U2NiSb4 (space group P-4m2) by HSE06 -> calculated band-gap energy 0.00 eV
Sr3GeO5 (space group P4/ncc, no. 130), N_{O} center, at (x, y, z) = (0.16, 0.58, 0.4), Wyckoff 16g by r²SCAN with HSE06 band edges -> FWHM at 300 K of the luminescence from electron capture by a centre of charge 0 0.63 eV
Zr6Pd7Ga16 (space group Fm-3m, no. 225) by r2SCAN -> electric field gradient (EFG) V_zz at zirconium nuclei 4.18 ×10²¹ V/m², electric field gradient asymmetry η at the zirconium nucleus 0.00, absolute value of the nuclear quadrupole coupling constant of zirconium 17.8 MHz, highest ν_NQR(Zr) 5.33 MHz
Ti3IrAl2C (space group Fd-3m) by r2SCAN -> R(450 nm) 46 %, R(550 nm) 48 %, R(633 nm) 49 %, R(650 nm) 49 %
Hf2TiAgN (space group P4/mmm, no. 123) by r2SCAN -> absorption cross section per particle volume (C_abs/V) for a small sphere immersed in water, 400 to 700 nm 14 μm²/μm³, absorption cross section per particle volume (C_abs/V) for a small sphere immersed in water, 700 to 1350 nm 4.4 μm²/μm³
NiPt2Cu (space group I4/mmm, no. 139) by r2SCAN -> cell volume per atom 13.3 Å³/atom
ZrFeH (space group Pmma, no. 51) by PBEsol+DMFT -> long-time d-shell moment in the paramagnet (maximum over sites) 0.875 μ_B, maximum equal-time d-shell moment 1.856 μ_B, quasiparticle mass enhancement factor m*/m_b 2.449
Sc2Cu2P3 (space group C2/m, no. 12) by r2SCAN -> Bader volume averaged over Sc sites 10.6 Å3, Bader volume averaged over Cu sites 12.5 Å3, Bader volume averaged over P sites 21.7 Å3
Ge-I, H_{i}–O_{i} complex by r2SCAN (remark: at or just beyond a band edge in HSE06) -> charge-state transition level (+1/−1) referenced to the VBM 0.56 eV
Bi7O5F11 (space group C2, no. 5) by r²SCAN shifted to the HSE06 gap -> refractive index for 589 nm light polarised parallel to the b-axis 1.98, index of refraction at 589 nm along a principal axis tilted 12° from a 2.02, n (λ = 589 nm, E at 18° to c) 2.08
Li4Ca2MgSi2N6 (space group C2/m), C on N's site, site 4i at 0.38 0 0.69 by HSE06 -> charge-state transition level (+1/0) referenced to the VBM 0.32 eV, charge-state transition level (+1/0) under the CBM 4.27 eV, charge-state transition level (0/−1) referenced to the VBM 1.47 eV, charge-state transition level (0/−1) under the CBM 3.12 eV
Gd3InO6 (space group R-3, no. 148), recoil-free γ-ray resonance absorption by gadolinium-155 by r2SCAN -> Gd isomer shift relative to the SmPd3 source 0.49 mm/s, gadolinium nuclear quadrupole coupling e²Qq -6.48 mm/s, electric field gradient (EFG) V_zz at gadolinium nuclei -14.7 ×10²¹ V/m², electric field gradient asymmetry η at the gadolinium nucleus 0.45
Sr2FeGaO5 (space group Cmc21) by r²SCAN+U -> C44 61.9 GPa, C55 58.0 GPa, C66 67.9 GPa
HfTe5(010) on top of Zn3Mo2O9(001) by r²SCAN+rVV10 -> minimum interfacial distance 3.04 Å, dipole-induced potential shift at the interface -0.29 eV
YTa6Sn6 (space group P6/mmm) by r2SCAN -> unscreened plasma energy of the conduction electrons 2.43 eV, lowest of the three principal unscreened plasma energies 1.80 eV, first (lowest) plasmon energy 17.33 eV, solar absorptance at zero transmittance 45 %, visible light transmittance of a 10 nm film 25 %, hyperbolic bandwidth 0.00 eV
BaGa4C5 (space group Cmcm, no. 63) by r²SCAN+rVV10 -> cell volume per atom 15.7 Å³/atom
Ca2MnGaS5 (space group Cmc2_1, no. 36), T/K = 600 by r2SCAN -> 50% thermal conductivity accumulation frequency 65 cm⁻¹, 90% thermal conductivity accumulation frequency 171 cm⁻¹
Pr2Mn2O3Se2 (space group I4/mmm, no. 139) by r2SCAN -> energy separation to the next valence band of the same spin 0.74 eV
zircon-type HoAsO4, (100)-oriented surface by r²SCAN+rVV10 (remark: 4f levels left out) -> surface ionization potential (IP) 7.84 eV
La2SiO4Se (space group Pbcm, no. 57) by PBEsol, at the ground state's structure -> estimated E_C − E_5d(Ce³⁺) 0.76 eV
Y2ScNiCu2Al3 (space group Amm2) by r2SCAN -> ε_2^inter(3 eV) 12, ε_2^inter(5 eV) 7.2
ferropseudobrookite (FeTi2O5), (001)-oriented surface, 10.0 Å thick film by HISS -> surface ionization potential (IP) 6.00 eV
MgZn2WN4 (space group I-42m, no. 121) by HSE06 -> calculated smallest valence-to-conduction band separation at the same k-point 3.60 eV, calculated energy gap including spin-orbit interaction 3.53 eV, calculated direct band gap with SOC 3.53 eV
MgTaNi2 (space group P4/mmm, no. 123) by mBEEF -> cell volume per atom 14.5 Å³/atom
CaHg2CdF8 (space group I-4m2, no. 119) by r2SCAN -> electric field gradient (EFG) V_zz at calcium nuclei -0.189 ×10²¹ V/m², electric field gradient asymmetry η at the calcium nucleus 0.00, absolute value of the nuclear quadrupole coupling constant of calcium 0.186 MHz, highest ν_NQR(Ca) 0.040 MHz, electric field gradient (EFG) V_zz at cadmium nuclei -0.25 ×10²¹ V/m², electric field gradient asymmetry η at the cadmium nucleus 0.00
Rb2PbO3 (space group Cmc21) by HSE06+D3 -> magnetic moment per atom 0.00 μB per atom
SrCu2O3 (space group Cmmm), (110) surface, ending in half a plane of O over Cu, O and Sr by r2SCAN -> surface energy per unit area 1.17 J/m2
Cu4ZnO3 (space group P1) by r2SCAN -> mass density 6.08 g/cm³, E_hull (compound itself excluded from the hull) 59 meV atom⁻¹, cohesive energy 3.93 eV per atom
C15H10ClNO (space group P-1, no. 2) by r²SCAN+rVV10 -> shear modulus 7.3 GPa, Young's modulus of elasticity 18.5 GPa, Poisson ratio (ν) 0.27, mass density 1.52 g/cm³, B 12.6 GPa, universal anisotropy index A^U 2.2
BaSrMnTeO6 (space group F-43m, no. 216) by HSE12s (remark: not the ground state) -> calculated band-gap energy 3.12 eV
CsAc(TeO3)2 (space group C2/c, no. 15) by r2SCAN -> cell volume per atom 20.9 Å³/atom
Ba6Sr2RhPt (space group Fm-3m, no. 225) by r2SCAN -> Bader volume averaged over Ba sites 40.9 Å3, Bader volume averaged over Sr sites 83.0 Å3, Bader volume averaged over Rh sites 44.6 Å3, Bader volume averaged over Pt sites 45.1 Å3